PET-OMat-S (machine-learned potential) run on TiCu2 [Cmcm] finished: unit-cell volume (12 atoms) = 161.5 Å³, volume per atom = 13.46 Å³
rev-vdW-DF2 run on V₂Pd [Fmmm, #69] finished: volume of the unit cell (12 atoms) = 165.0 Å³
PET-OMat-S (machine-learned potential) run on Mo₄Ru₅Rh₃Co₄ [Fmm2, #42] finished: volume of the conventional unit cell (Z = 4) = 859.1 Å³
PET-OMAD-S (machine-learned potential) run on PbSiGe₂ [R3m, #160] finished: conventional cell volume (hexagonal axes, Z = 3) = 313.0 Å³
DFT (r2SCAN) run on Nb14MoZn [P4/mmm] finished: cell volume V = 282.6 Å³, number of atoms in the cell = 16
CHGNet 0.3.0 (machine-learned potential) run on V₂W₃O₁₂ [Pbcn, #60] finished: volume of the unit cell (68 atoms) = 1209 Å³, volume per atom = 17.79 Å³
DFT (r2SCAN) run on MnCoSb [P4/nmm, #129] finished: conventional cell volume (6 atoms) = 100.5 Å³
r2SCAN+rVV10 run on Mn2AgAsSe [Cm] finished: unit cell volume = 216.5 Å³, number of formula units Z = 2, volume per atom = 21.65 Å³
DFT (PBEsol) run on CaGaAsO [P6₃mc, #186] finished: volume of the unit cell (Z = 2) = 148.7 Å³
rev-vdW-DF2 run on Ba2SeTe [P4/mmm] finished: cell volume = 161.9 Å³, number of formula units Z = 1
rev-vdW-DF2 run on 2H-tantalum ditelluride [P6₃/mmc, #194] finished: conventional cell volume (6 atoms) = 162.2 Å³, volume per atom = 27.04 Å³
MACE-MPA-0 (machine-learned potential) run on Na₂SiS₃ [Cmc2₁, #36] finished: unit cell volume (24 atoms) = 588.9 Å³